First-principles data

## CaHf(SO4)3 (R3c)
hybrid DFT (HSE06) results
calculated least direct gap: 6.72 eV
calculated band gap with spin-orbit coupling: 6.63 eV
calculated least direct gap with spin-orbit coupling: 6.63 eV